First-principles data

| compound | symmetry | case | functional | remark | Seebeck coefficient α for a doping density of 1e+18/cm³ at 900 K [uV/K] | Seebeck coefficient α for a doping density of 1e+19/cm³ at 900 K [uV/K] | Seebeck coefficient α for a doping density of 1e+20/cm³ at 900 K [uV/K] |
|---|---|---|---|---|---|---|---|
| BaBi2Se4 | Cmcm | electrons | r2SCAN+SOC | The undoped crystal's own electrons and holes change the coefficient by 10 μV/K or more up to 10¹⁸ per cm³ at 600 K and up to 10¹⁹ at 900 K, and the second set's often at heavier doping and lower temperature too. Those values hang on the gap, and on giving electrons and holes the same relaxation time. r2SCAN usually makes a gap too narrow. HSE06 gives these bands a gap of 0.38 eV | -126 | -153 | -118 |